First-principles data

r2SCAN run on Be1 Ge1 Nb2 [P21/m] finished: magnetic moment per formula unit = 0.00 μB
r2SCAN run on Co2 Fe2 Mn3 [Fmmm] (remark: another spin order may be lower) finished: total spin moment per formula unit = 20.14 μB
r2SCAN+rVV10 run on I10 Te1 W6 [R32] finished: net magnetic moment = 0.00 μB per formula unit
r2SCAN+U run on Ce2 O6 U1 [Immm] (remark: the magnetic order is undecided) finished: total magnetic moment = 2.00 μB per formula unit
r2SCAN+U run on Mo2 O11 P3 [C2] finished: total spin moment per formula unit = 0.00 μB
r2SCAN run on Cu1 S2 Zn1 [I-42d] finished: net moment m per formula unit = 0.00 μB
r2SCAN+rVV10 run on Au1 Bi2 Cs5 [R-3m] finished: magnetic moment = 0.00 μB per formula unit
HSE06 run on Hg3 O8 V2 [Cmce] finished: net moment = 0.00 μB/formula unit
r2SCAN run on Ba1 Ga2 Ir2 [Fddd] finished: net moment = 0.00 μB/formula unit
PBEsol run on LaIr3 [R-3m] finished: net moment per formula unit = 0.00 μB
PBE run on Rh2 Th1 [P63/mmc] finished: magnetic moment per formula unit = 0.00 μB
MS-B86bl run on full-Heusler DyPd2Pb (remark: other calculations of this phase find no net moment) finished: total spin moment per formula unit = 4.77 μB
optB86b-vdW run on B1 silver bromide finished: magnetic moment per formula unit = 0.00 μB
r2SCAN+rVV10 run on Bi1 Dy1 Te1 [P4/nmm] (remark: 4f moments left out) finished: total spin moment = 0.00 μB per formula unit
PBEsol run on orthorhombic perovskite sodium antimonate finished: magnetic moment per formula unit = 0.00 μB
r2SCAN+U run on Cu3 F8 Rh1 [P1] finished: M_tot = 2.00 μB per formula unit
r2SCAN run on MnP-type rhodium silicide finished: magnetic moment per formula unit = 0.00 μB
HSE06 run on Ca2 O5 Sc2 [Pnma] finished: M_tot = 0.00 μB per formula unit
vdW-DF3-opt2 run on Cu1 Rh1 Sr2 [P63/mmc] finished: net magnetic moment = 0.00 μB/formula unit
r2SCANh run on CdTe (cadmium telluride) finished: total spin moment = 0.00 μB per formula unit
r2SCAN run on Ba2CoIr3Cu2 [Pm] (remark: another spin order may be lower) finished: total spin moment = 2.54 μB/formula unit
r2SCAN run on Rb1 Sb1 Zn1 [P63/mmc] finished: total spin moment = 0.00 μB per formula unit
r2SCAN+rVV10 run on InTiSeBr5 [P2] finished: net moment m per formula unit = 0.00 μB
HSEsol run on MnZnSe2 [P-4m2] (remark: not the ground state) finished: total magnetic moment = 5.0 μB/formula unit
PBEsol run on Co1 Nb4 Si1 [P4/mcc] finished: total spin moment per formula unit = 0.00 μB
HSE06 run on La2 O5 Zr1 [Pnma] finished: M_tot = 0.00 μB per formula unit
PBE run on B6 Sc2 W1 [P6/mmm] finished: magnetic moment per formula unit = 0.00 μB
PBE run on As1 Be1 Li1 [P4/nmm] finished: total spin moment per formula unit = 0.00 μB
LDA run on V2Hf2O7 [C2/m] (remark: another spin order may be lower) finished: net moment m per formula unit = 4.00 μB
r2SCAN+rVV10 run on As2 Ba1 [Pc] finished: magnetic moment = 0.00 μB per formula unit
r2SCAN+rVV10 run on CrOCl (chromium(III) oxychloride) [Pmmn] (remark: the magnetic order is undecided) finished: net magnetic moment = 3.0 μB/formula unit
r2SCAN run on K3 Nb2 O14 V3 [P31m] finished: magnetic moment = 0.00 μB/formula unit